Simulation summary

formula & symmetry & case & functional & remark & result \\
\hline
Ni5Zn2Sb & I4/mmm, #139 & - & r2SCAN & - & DOS at E_F with SOC 0.52 per eV per atom \\
film of Al0.6B0.4O1.5 on GaN & - & - & r2SCAN with hybrid band edges & a learned potential made the glass; this method failed a lab check: barrier for electrons & electron barrier height 3.43 eV \\
MnCoPd2Ni2 & P2/m, #10 & +0.75% strain applied along the [010] axis & HSE06 & - & DOS within ~0.2 eV of E_F 0.220 states/eV per atom; spin polarisation in the vicinity of the Fermi level -13.67 %; largest single-site spin moment (m_max) 4.130 μ_B \\
Hf3V8Al & R3m & - & r2SCAN & - & density of states at the Fermi level 1.06 per eV per atom \\
W2PtNi & Pmm2 & - & MACE-MPA-0 (machine-learned potential) & - & lowest q = 0 optical phonon frequency ν_opt (minus sign if imaginary) 63.56 cm⁻¹ \\
B1 BaO & - & +0.5% (001) biaxial strain & rigid-ion Morse (force field) & - & lowest q = 0 optical phonon frequency ν_opt (minus sign if imaginary) 263.2 cm⁻¹ \\
Ca2Pd4Si3 & Cmce, #64 & - & r2SCAN & - & free-carrier plasma frequency 3.93 eV; root-mean-square Fermi velocity 4.74 ×10⁵ m/s; product of resistivity and mean free path 16.5 ×10⁻¹⁶ Ω m²; min. plasma freq. 3.81 eV; max. plasma freq. 4.11 eV; ρ_0λ along the best axis 15.2 ×10⁻¹⁶ Ω m² \\
LiCu2SbS4 & I-4 & - & PET-OMat-S (machine-learned potential) & - & incompressibility 53 GPa \\